Computed values

| Formula | Symmetry | Case | Theory | Remark | Result |
|---|---|---|---|---|---|
| Rh3RbCs2F12 | R-3m | - | r2SCAN | - | nearest neighbours (Rh–F) 1.96 Å; nearest neighbours (Rb–F) 2.77 Å; nearest neighbours (Cs–F) 2.91 Å |
| MgGeP2 | I-42d | W substituting for Mg, 12.5% W | revPBE0 | - | calculated gap between filled and empty levels 1.486 eV |
| Rh4P4Se3S | R3 | - | SCAN | - | volume 16.0 Å³/atom |
| C7H6CuIN4 | C2 | electrons | HSE06+SOC | The electrons are so heavy that they may hop rather than move in bands, which the calculation assumes | Seebeck coefficient at 600 K (doping 1e+18 per cm³) -785 μV/K; Seebeck coefficient at 600 K (doping 1e+19 per cm³) -586 μV/K; Seebeck coefficient at 600 K (doping 1e+20 per cm³) -387 μV/K; Seebeck coefficient at 600 K (doping 1e+21 per cm³) -180 μV/K |
| CsPoF6 | R-3m | - | r2SCAN | - | mean Bader basin volume (Cs) 35.9 Å³; mean Bader basin volume (Po) 13.2 Å³; mean Bader basin volume (F) 18.6 Å³ |
| Cr3Mn3Te2O16 | P1 | - | r²SCAN+U | - | mean electron mass 2.10 m_e |
| Zr7Ca2O16 | R-3 | - | r2SCAN | - | percent change of axes for 1 percent of volume (a) 0.33; percent change of axes for 1 percent of volume (c) 0.33 |
| amorphous As44Ge22Se34 | - | - | r²SCAN+rVV10 | a learned potential made the glass | density 4.578 g/cm³; Young's modulus 25.025 GPa; mean coordination 2.877; mean bond length 2.446 Å; formation energy -0.032 eV/atom |
| NpPtKS3 | Cmcm | - | r2SCAN | - | mean Bader basin volume (K) 21.0 Å³; mean Bader basin volume (Pt) 21.1 Å³; mean Bader basin volume (Np) 18.4 Å³; mean Bader basin volume (S) 27.5 Å³ |
| zinc-blende BN(110) with a rhombohedral KYS2(0001) overlayer | - | - | r²SCAN+rVV10 | - | work of separation 0.28 J/m²; shortest distance across 2.95 Å; interface dipole -1.93 eV |
| CdMg3SSeTe2 | Cm | - | rev-vdW-DF2 | doubtful: it includes the strain energy of another functional's geometry | energy of formation -0.96 eV/atom |
| HgAs | R-3m | - | r²SCAN+rVV10 shifted to the HSE06 gap | - | calculated onset above band gap 0.64 eV; onset of direct absorption at 10 per μm 1.50 eV; direct absorption at 589 nm 40 per μm; efficiency of an ideal solar cell 0.5 μm thick by direct absorption 2.7 % |
| Sn2CaBr6 | C2/m | ultrathin sheet, number of layers: 1 | rVV10 | doubtful | hole mass (harmonic mean over directions) 1.727 m_e |
| SiO2 glass | - | interstitial nickel atom (Ni(i)), mean value for the sites sampled | HSE06 | this method missed its lab check; a learned potential made the glass; HSE06 spreads holes too much in silica | vertical level above valence band (charge 0 to +1) 2.71 eV; vertical level below conduction band (charge 0 to +1) 4.78 eV |
| LaRh5 | Imma | - | r2SCAN | - | permittivity at 633 nm (ε1) -13; permittivity at 633 nm (ε2) 31 |
| Y2GaGe6 | C2/m | no spin | r2SCAN | - | density 6.19 g/cm³; cohesive energy 4.22 eV/atom; states at Fermi level 0.278 per eV per atom |
| Heusler Pd2MgSb | - | - | r2SCAN | - | resistivity rise at 300 K 0.34 % per K; resistivity at 77 K 6.8 μΩ cm; resistivity of 8nm wire along best of three axes at 300 K 47 μΩ cm; current weighted mean free path at 300 K 4.8 nm; Drude lifetime at 300 K 4.8 fs; electronic thermal conductivity by Wiedemann Franz at 300 K 25 W/(m K) |
| BaZn2Sb2 | Pnma | - | HSE06+SOC | - | undoped conductivity over relaxation time (300 K) 0.59 ×10¹⁸ per Ω m s; undoped conductivity over relaxation time (600 K) 2.0 ×10¹⁸ per Ω m s; undoped conductivity over relaxation time (900 K) 4.0 ×10¹⁸ per Ω m s |
| HfBa2Se2S2 | I4/mmm | chromium substituting for hafnium (CrHf) | r²SCAN+rVV10 with HSE06 band edges | further charges may be stable | transition level above valence band (0/-1) 0.35 eV; transition level below conduction band (0/-1) 1.06 eV |
| Cu5BaSi2 | Immm | - | r2SCAN | - | volume 17.3 Å³/atom |
| YRu2GeSi | - | (100) film, about 8 Å thick, with Ni for the outermost Ru | PBEsol | - | work function 4.16 eV |
| B31 RhSi | - | - | r2SCAN | - | bulk modulus 212 GPa |
| AlNb2 | P4_2/mnm | - | r2SCAN | - | shear modulus 90 GPa; Young's modulus 229 GPa |
| Ge2SbS3 | P2_1/m | - | r²SCAN+rVV10 | - | mean Bader charge (Ge) 0.79 e; mean Bader charge (Sb) 0.74 e; mean Bader charge (S) -0.78 e |